FeB (Pnma, No. 62) by DFT-PBEsol → cell volume (Z = 4) 61.86 Å³
cubic CsPbF3 (Pm-3m, No. 221) by WC → cell volume V (Z = 1) 112.3 Å³
TaW2Mo (Pm, No. 6) by r2SCAN+SOC → volume of the unit cell (4 atoms) 65.05 Å³
Mg8Os3SiH18 (Pm-3m, No. 221) by DFT-r2SCAN → unit cell volume (30 atoms) 283.8 Å³
CuFeGaRhO5 (P3m1, No. 156) by r2SCAN+U+rVV10 → unit cell volume 99.36 Å³, number of formula units Z 1
CdHgTe2 (P3m1, No. 156) by DFT (LDA) → volume of the unit cell (4 atoms) 135.1 Å³
In5Ga2P3Bi4 (R3m, No. 160) by DFT-HSE06 → conventional cell volume (hexagonal axes, Z = 3) 1301 Å³
Au2AgSn3 (P-3m1) by DFT-PBEsol → unit-cell volume (Z = 2) 270.0 Å³, volume per atom 22.50 Å³
Ti3AsN2 (P63/mmc, No. 194) by DFT-PBEsol → unit cell volume (12 atoms) 136.8 Å³, volume per atom 11.40 Å³
Ir2Si3Ge (Pm) by DFT-r2SCAN → volume of the conventional unit cell 95.72 Å³, number of formula units Z 1
GaAsSSe3 (P1) by DFT-r2SCAN → cell volume V (6 atoms) 162.4 Å³
MgGa2Te4 (I-4, No. 82) by DFT-r2SCAN → unit-cell volume (14 atoms) 457.4 Å³, volume per atom 32.67 Å³
InGa3Te4 (P63mc, No. 186) by r2SCAN+rVV10 → unit cell volume 506.6 Å³, number of atoms in the cell 16
MgSnSeBr2 (Cmcm, No. 63) by r2SCAN+rVV10 → unit cell volume 548.2 Å³, number of atoms in the cell 20
ScZnInSn (Pmmm) by DFT-r2SCAN → unit cell volume 82.76 Å³, number of atoms in the cell 4
Rb5Nb2S4Cl9 (Immm, No. 71) by r2SCAN+rVV10 → cell volume (40 atoms) 1086 Å³
NbPd8 (I4/mmm, No. 139) by DFT-PBEsol → cell volume (Z = 2) 264.8 Å³
HgVF6 (R-3, No. 148) by MACE-MPA-0 (machine-learned potential) → unit-cell volume (hexagonal axes, Z = 3) 389.8 Å³
Ag5Te2Cl (C2/m, No. 12) by DFT-HSE06 → volume of the conventional unit cell (16 atoms) 433.8 Å³
Mg3PdGa2Al3 (P-62m, No. 189) by vdW-DF3-opt1 → unit-cell volume (Z = 1) 158.8 Å³
Ti2InN MAX phase by MACE-MPA-0 (machine-learned potential) → unit-cell volume (8 atoms) 116.9 Å³
NbP2Se7 (Pmc21, No. 26) by r2SCAN+rVV10 → cell volume V 1051 Å³, number of formula units Z 4
TiCoBe2 (I4/mmm, No. 139) by DFT-r2SCAN → unit cell volume (Z = 2) 82.88 Å³
Pb2AuI7 (P-1, No. 2) by DFT-PBEsol → volume of the conventional unit cell (10 atoms) 378.9 Å³
Zn5SSe3Te (R3m) by Stillinger-Weber (force field) → unit cell volume (hexagonal axes) 705.1 Å³, number of formula units Z 3
WC-type ZrTe by PET-OMAD-S (machine-learned potential) → volume of the unit cell 46.80 Å³, number of formula units Z 1
Pt3CoSi4 (P21/m, No. 11) by SevenNet-0 (machine-learned potential) → cell volume V 232.8 Å³, number of atoms in the cell 16
RbAgC2 (P42/mmc, No. 131) by DFT-r2SCAN → volume of the conventional unit cell 215.4 Å³, number of atoms in the cell 8, volume per atom 26.93 Å³
post-perovskite CaRuO3 by DFT-r2SCAN → cell volume V (20 atoms) 222.5 Å³
Na3AgHf2O6 (C2/m, No. 12) by DFT-r2SCAN → volume of the conventional unit cell 301.9 Å³, number of atoms in the cell 24
KLiNb2O6 (R3) by DFT-PBE → unit cell volume (hexagonal axes) 390.8 Å³, number of formula units Z 3
Cs2ZrF6 (P-3m1, No. 164) by DFT-PBEsol → unit cell volume (Z = 1) 173.3 Å³, volume per atom 19.25 Å³